First-principles data

Compound; Space group; Functional; Remark; Result
Au2BeSiTe4; I-4; r²SCAN; -; "cell volume V (Z = 2) 439.3 Å³; volume per atom 27.46 Å³"
LaAl2Ge2; P-3m1; r²SCAN; -; "volume of the conventional unit cell 112.4 Å³; number of atoms in the cell 5"
ordered Hf0.5Zr0.5O2; P-4m2; r²SCAN; -; "cell volume V (6 atoms) 66.68 Å³; volume per atom 11.11 Å³"
CsRbLi4I6 (cesium rubidium lithium iodide); C2/m; PBEsol+D3(BJ); -; conventional cell volume (Z = 2) 794.3 Å³
As2OSeS; P1; r²SCAN+D3(BJ); doubtful: the cells may differ in a second way, such as a distortion that only some of them made, so their differences needn't come from the stated change; "unit cell volume 217.6 Å³; number of atoms in the cell 10"
CaCoSi (calcium cobalt silicide); P4/nmm; r²SCAN; -; "volume of the unit cell 109.3 Å³; number of atoms in the cell 6; volume per atom 18.22 Å³"
BaScGa8 intermetallic; C2/m; MACE-MPA-0 (machine-learned potential); -; "unit cell volume 418.3 Å³; number of formula units Z 2; volume per atom 20.91 Å³"
Pd3MnB2C2; P-6m2; DFT-LDA; -; "unit cell volume (8 atoms) 79.42 Å³; volume per atom 9.927 Å³"
monoclinic tetrathiafulvalene (C6H4S4); -; rVV10; -; "unit cell volume 380.3 Å³; number of formula units Z 2"
CBrN; Pmmn; r²SCAN+D3(BJ); -; "volume of the unit cell (6 atoms) 131.0 Å³; volume per atom 21.83 Å³"
MnCo2GaN (manganese cobalt gallium nitride); P4/mmm; r²SCAN; -; "unit cell volume 54.50 Å³; number of atoms in the cell 5; volume per atom 10.90 Å³"
La2Pt intermetallic; Pnma; r²SCAN; -; "cell volume V 346.9 Å³; number of formula units Z 4; volume per atom 28.90 Å³"
ScCu2GaO4 (scandium copper gallium oxide); P-3m1; DFT-LDA; -; unit cell volume (Z = 1) 90.83 Å³
Al4Ba4P4ON; Cmmm; SevenNet-0 (machine-learned potential); -; "volume of the unit cell 702.1 Å³; number of formula units Z 2; volume per atom 25.07 Å³"
Mg5B3O9F; Cm; GGA-PBEsol; -; unit cell volume (Z = 2) 350.7 Å³
Al2Ga3P4As; R3m; PET-MAD-S 1.6 (machine-learned potential); -; "conventional cell volume (hexagonal axes) 625.0 Å³; number of atoms in the cell 30"
NaFeO3; Cmcm; r²SCAN; -; "unit-cell volume 195.4 Å³; number of formula units Z 4"
CsSrInCl6 (cesium strontium indium chloride); P312; r²SCAN; -; "volume of the unit cell 335.3 Å³; number of atoms in the cell 9; volume per atom 37.26 Å³"
BeMgPH; P3m1; HSE12; -; "conventional cell volume (4 atoms) 47.83 Å³; volume per atom 11.96 Å³"
VPd intermetallic; P4/nmm; PET-OMat-S (machine-learned potential); -; conventional cell volume (Z = 2) 57.54 Å³
Pb3CdSe4 (lead cadmium selenide); I4/mmm; r²SCAN; -; "volume of the conventional unit cell 447.3 Å³; number of atoms in the cell 16; volume per atom 27.96 Å³"
Li19Cu2Zn3Si8 (lithium copper zinc silicide); P-6m2; r²SCAN; -; "conventional cell volume 502.7 Å³; number of formula units Z 1"
LiB2O2N; I-4m2; r²SCAN; -; "unit cell volume 80.04 Å³; number of formula units Z 2"
MoIn4 intermetallic; Im-3m; TM; -; "volume of the conventional unit cell (Z = 2) 252.2 Å³; volume per atom 25.22 Å³"
CsBaI3 (cesium barium iodide); Pnma; r²SCAN; -; "unit cell volume (Z = 4) 1016 Å³; volume per atom 50.79 Å³"
BaFeN2 (barium iron nitride); Cmce; r²SCAN; -; unit cell volume (32 atoms) 505.6 Å³
C15 Ir2Gd; -; r²SCAN; -; "volume of the unit cell (Z = 8) 435.4 Å³; volume per atom 18.14 Å³"
LiCu3TiS4 (lithium copper titanium sulfide); P-43m; GGA-PBEsol; -; unit cell volume (9 atoms) 159.2 Å³
ZrIBr; R-3m; r²SCAN+rVV10; -; "cell volume V (hexagonal axes) 1002 Å³; number of atoms in the cell 36; volume per atom 27.83 Å³"
MgLaAg2Zn2 intermetallic; P-3m1; SevenNet-0 (machine-learned potential); -; unit cell volume (Z = 1) 127.1 Å³
Cr2VO7 (chromium vanadium oxide); P63; r²SCAN+U; -; "volume of the unit cell 315.6 Å³; number of atoms in the cell 20; volume per atom 15.78 Å³"
InSbAl2As4; Pm; PET-MAD-S 1.6 (machine-learned potential); -; volume of the unit cell (Z = 1) 212.1 Å³